{"compound": "GaIn₇Te₄Se₄", "space_group": "#6", "method": "MACE-MPA-0+D3(BJ) (machine-learned potential)", "unit cell volume [Å³]": 511.7, "number of formula units Z": 1}
{"compound": "TiNi₂SiO₆", "space_group": "#14", "method": "r2SCAN+U", "unit cell volume [Å³]": 418.8, "number of formula units Z": 4}
{"compound": "Ga₂Ba", "space_group": "#141", "method": "PBEsol", "unit cell volume (12 atoms) [Å³]": 329.0}
{"compound": "Ni₂PtY₃", "space_group": "#123", "method": "r2SCAN", "unit cell volume [Å³]": 119.1, "number of formula units Z": 1, "volume per atom [Å³]": 19.84}
{"compound": "Li7NbO6", "space_group": "R3", "method": "LDA", "unit cell volume (hexagonal axes) [Å³]": 375.2, "number of atoms in the cell": 42}
{"compound": "Hg₃SbAs₂P₃", "space_group": "#157", "method": "r2SCAN+D3(BJ)", "unit cell volume [Å³]": 237.4, "number of formula units Z": 1}
{"compound": "gamma-CuTi-type AgTi", "method": "PBE", "unit cell volume [Å³]": 69.81, "number of formula units Z": 2}
{"compound": "Cu₉Cs₁₀Br₆Cl₁₄", "space_group": "#35", "method": "r2SCAN", "unit cell volume [Å³]": 2760, "number of atoms in the cell": 78}
{"compound": "FeTeBr₇", "space_group": "#1", "method": "r2SCAN+rVV10", "unit cell volume [Å³]": 588.8, "number of atoms in the cell": 18}
{"compound": "AuLaTe", "space_group": "#129", "method": "PET-OMat-S (machine-learned potential)", "unit cell volume (6 atoms) [Å³]": 176.3, "volume per atom [Å³]": 29.39}
{"compound": "LaCdO2Br", "space_group": "I4mm", "method": "PBEsol", "unit cell volume [Å³]": 209.5, "number of formula units Z": 2}
{"compound": "Pd₂La₂O₅", "space_group": "#84", "method": "r2SCAN", "unit cell volume (Z = 2) [Å³]": 253.3, "volume per atom [Å³]": 14.07}
{"compound": "Y3Al4Ge2", "space_group": "P-62m", "method": "LDA", "unit cell volume (Z = 1) [Å³]": 172.4, "volume per atom [Å³]": 19.16}
{"compound": "211 MAX phase AlTa₂C", "method": "r2SCAN", "unit cell volume [Å³]": 114.1, "number of atoms in the cell": 8}
{"compound": "CsH2AsO4", "space_group": "Fdd2", "method": "r2SCAN+rVV10", "unit cell volume (Z = 8) [Å³]": 991.4, "volume per atom [Å³]": 15.49}
{"compound": "SnSe₅", "space_group": "#12", "method": "r2SCAN+rVV10", "unit cell volume (Z = 2) [Å³]": 304.0}
{"compound": "Cd₂GeSe₄", "space_group": "#82", "method": "r2SCAN", "unit cell volume [Å³]": 380.7, "number of formula units Z": 2}
{"compound": "YScSi", "space_group": "P4/nmm", "method": "r2SCAN", "unit cell volume [Å³]": 137.2, "number of atoms in the cell": 6}
{"compound": "TiZrSn₂O₆", "space_group": "#99", "method": "PBE", "unit cell volume [Å³]": 142.1, "number of formula units Z": 1}
{"compound": "PbSi₂Ge₃", "space_group": "#44", "method": "PBEsol", "unit cell volume (Z = 2) [Å³]": 290.2, "volume per atom [Å³]": 24.19}
{"compound": "thortveitite-type indium disilicate", "method": "r2SCANh", "unit cell volume [Å³]": 261.6, "number of formula units Z": 2}
{"compound": "SrP₃", "space_group": "#12", "method": "r2SCAN+rVV10", "unit cell volume (16 atoms) [Å³]": 350.7, "volume per atom [Å³]": 21.92}
{"compound": "TiOsGe", "space_group": "Ima2", "method": "r2SCAN", "unit cell volume [Å³]": 538.6, "number of formula units Z": 12}
{"compound": "SrLi₄N₂", "space_group": "#141", "method": "r2SCAN", "unit cell volume [Å³]": 389.0, "number of formula units Z": 4}
{"compound": "TeO3", "space_group": "R-3c", "method": "r2SCAN", "unit cell volume (hexagonal axes, Z = 6) [Å³]": 276.9}
{"compound": "AuInO", "space_group": "#67", "method": "PBE", "unit cell volume (Z = 4) [Å³]": 259.0}
{"compound": "Co₃V", "space_group": "#194", "method": "OFR2", "unit cell volume [Å³]": 250.6, "number of atoms in the cell": 24}
{"compound": "Al", "space_group": "Fmmm", "method": "WC", "unit cell volume (8 atoms) [Å³]": 146.8}
{"compound": "SnPdMn", "space_group": "#216", "method": "r2SCAN+rVV10", "unit cell volume (Z = 4) [Å³]": 235.1}
{"compound": "Co₁₂Ta₂P₇", "space_group": "#174", "method": "r2SCAN", "unit cell volume [Å³]": 233.9, "number of formula units Z": 1}
{"compound": "AlTl₂NaF₆", "space_group": "#225", "method": "r2SCAN", "unit cell volume (40 atoms) [Å³]": 573.7}
{"compound": "MgV3N4", "space_group": "R-3m", "method": "r2SCAN", "unit cell volume (hexagonal axes) [Å³]": 217.4, "number of atoms in the cell": 24, "volume per atom [Å³]": 9.060}